## BaFBr (P4/nmm), on the lattice of SrFBr
DFT (PBEsol) results
computed band gap: 4.16 eV

## orthorhombic ScNaK2As2 (Ibam, no. 72)
HSEsol results
formation energy: -0.86 eV per atom

## zinc-blende beryllium monosulfide
DFT (PBEsol) results
Poisson's ratio (Hill average): 0.223
longitudinal speed of sound in a polycrystal: 8.782 km/s
transverse speed of sound in a polycrystal: 5.243 km/s
elastic Debye temperature: 714.4 K

## NbSeCl (P-3m1)
r2SCAN+rVV10 results
density: 5.50 g/cm³
energy above competing phases: 25 meV/atom
cohesive energy: 4.92 eV/atom

## CsCl-type AgLi (Pm-3m, no. 221), +2% biaxial strain in the (110) plane, other dimensions held
PET-OMat-S (machine-learned potential) results
lowest optical phonon at the zone centre (negative if imaginary): 277.7 cm⁻¹

## HgIn2Se4 (I-4)
r2SCAN meta-GGA results
density: 6.02 g/cm³
energy above competing phases: -28 meV/atom
cohesive energy: 2.79 eV/atom
experiment: density = 6.3 g/cm³ (defect chalcopyrite)

## orthorhombic manganous iodide (Ibam, no. 72)
r2SCAN+U+rVV10 results
largest atomic moment: 4.49 μB
magnetisation: 0.00 T
lead of parallel spins over the best other order: -69.3 meV per magnetic atom
experiment: MnI2 (trigonal, P-3m1): ordered moment = 4.6 μB (for Mn, 1.3 K)

## tausonite (strontium titanium trioxide), F(O) defect, 1 in 24
DFT (PBEsol) results
lattice constant a: 3.899 Å
mean distance from the doped site to its 2 nearest neighbours: 2.056 Å
change in volume per atom: 0.524 %

## cubic Al2Mg (Fd-3m, no. 227), V(Mg)× defect, 48-atom cell, Mg-rich
DFT (PBEsol) results
formation energy: 1.36 eV

## rhombohedral CaSrBr4 (R-3m, no. 166)
vdW-DF3-opt2 results
density: 3.65 g/cm³
energy above competing phases: 40 meV/atom

## Ta2PdS6 (C2/m), sheet, 2 layers
PBE+D3(BJ) results
cleavage energy: 0.54 J/m²

## trigonal LiNa3S4 (P3m1, no. 156), N(S) defect (site 4 of 8), 12.5% N
PBE+D3(BJ) results
net spin moment of the cell: 1 μB
largest spin moment on one atom: 0.582 μB

## delta-TiCu (P4/mmm)
r2SCAN meta-GGA results
density of states within about 0.2 eV of the Fermi level: 1.191 states/eV per atom
mean Fermi velocity: 3.844 10⁵ m/s
elastic constant C11: 113.0 GPa
elastic constant C12: 152.3 GPa
elastic constant C13: 128.8 GPa
elastic constant C33: 194.1 GPa

## hexagonal Zn2Ni3Sr (P6/mmm, no. 191)
r2SCAN meta-GGA results
density: 7.12 g/cm³
energy above competing phases: 7 meV/atom
cohesive energy: 3.31 eV/atom
states at Fermi level: 0.48 per eV per atom

## hexagonal Ni3MnH (P6_3/mmc, no. 194)
r2SCAN meta-GGA results
formation energy: -0.14 eV per atom

## monoclinic Cs2TeSeS (Cm, no. 8)
r2SCAN+rVV10 results
volume: 36.3 Å³ per atom

## InGa2Se3 (C2/m)
r2SCAN+rVV10 results
computed Kane energy of the transition across the least direct gap: 1.86 eV

## Ag2Cd3Cl8 (R-3m), (0001) surface, another cut
r2SCAN+rVV10 results
surface energy: 0.12 J/m²

## trigonal Th3CuPO5 (P3m1, no. 156)
r2SCAN meta-GGA results
formation energy: -3.25 eV per atom

## rhombohedral TiRhNi2O6 (R3, no. 146)
r2SCAN+U results
largest atomic moment: 1.61 μB
magnetisation: 0.35 T
size of the spin polarisation at Fermi level: 100 %
lead of parallel spins over the best other order: 11 meV per magnetic atom

## Ni5Al (P2/m)
DFT (PBE) results
formation energy: -0.21 eV per atom

## triclinic Pt12Gd2B5 (P1, no. 1)
r2SCAN meta-GGA results
volume: 14.7 Å³ per atom

## CaMg2Sb2 (P-3m1)
HSE06@PBE results
computed smallest direct gap: 1.991 eV

## monoclinic AuNaH3 (C2/m, no. 12)
HSE06 hybrid DFT results
computed least direct gap: 0.65 eV